Calculated properties

[r²SCAN] TaMn3Rh4 (P4/mmm): magnetic moment = 1.77 μ_B/atom
[r2SCAN+U] RbKPuO4 (Cmcm): magnetic moment = 0.29 μ_B/atom
[HSE06+D3] beta-GaS (P63/mmc): magnetic moment = 0.00 μ_B/atom
[PBEsol+SOC] CoNiSn (F-43m) (remark: not the ground state): magnetic moment = 0.49 μ_B/atom
[r²SCAN] La3CoZn (C2/m): magnetic moment = 0.00 μ_B/atom
[HSE] Mn2Cu5Ni5 (Pmc2_1), periodic 2/2 multilayer: magnetic moment = 1.05 μ_B/atom
[GGA-PBEsol] Cr4FeAl2O (P-3m1): magnetic moment = 0.25 μ_B/atom
[r2SCAN+U+rVV10] MoOBr2 (Immm): magnetic moment = 0.00 μ_B/atom
[r2SCAN+rVV10] GaCrTe3 (Pnma): magnetic moment = 0.60 μ_B/atom
[LDA] NbRuCoTi (F-43m) (remark: not the ground state): magnetic moment = 0.29 μ_B/atom
[r2SCANh] LiSi6N4 (Cc): magnetic moment = 0.00 μ_B/atom
[r2SCAN+rVV10] CsBiSb (Fmmm): magnetic moment = 0.00 μ_B/atom
[GGA-PBEsol] CdI2-type palladium ditelluride: magnetic moment = 0.00 μ_B/atom
[HSE] CoNi12Ag3 (P4/mmm) (remark: doubtful: the cell isn't fully relaxed): magnetic moment = 0.73 μ_B/atom
[r²SCAN] Ti5CoSb2 (I4/mcm): magnetic moment = 0.34 μ_B/atom
[r2SCAN+rVV10] ilmenite AgSbO3 (R-3): magnetic moment = 0.00 μ_B/atom